Within HSE, the Sn 3d5/2 core level of Ag3Sn2Si3P6 (space group #217) is found to have a binding energy below the valence band edge of 483.16 eV.
Within HSE, the O 1s core level of wolframite-type magnesium molybdate (space group #13) is found to have a binding energy below the valence band edge of 526.51 eV.
The Zn 2p3/2 core level of CZTS (space group #31) was studied in HSE, where its binding energy below the valence band edge equals 1018.80 eV.
Within r²SCAN, the Mg 2p core level of MgVO3 (space group #63) (reference: magnesium, in space group 194) is found to have a binding energy below the valence band edge of 50.01 eV, a BE shift of 0.51 eV, an initial-state shift of -1.71 eV and a final-state contribution to the core-level shift of 2.23 eV.
Within r²SCAN+U, the Mo 3d5/2 core level of VMoO5 (space group P4/n) is found to have a binding energy below the valence band edge of 231.34 eV.
Within r²SCAN, the Ge 3d core level of SrMnGe (space group #129) (reference: germanium, in space group 227) is found to have a binding energy below the valence band edge of 28.24 eV, a BE shift of -1.12 eV, an initial-state shift of -1.01 eV and a final-state contribution to the core-level shift of -0.11 eV.
The Hf 4f7/2 core level of HfRhBi (space group F-43m) was studied in HSE, where its binding energy below the valence band edge equals 15.13 eV.
Within HSE, the Ba 3d5/2 core level of BaAl4O7 (space group #62) is found to have a binding energy below the valence band edge of 774.06 eV.
The Y 3d5/2 core level of γ-yttrium disilicate was studied in HSE, where its binding energy below the valence band edge equals 153.56 eV.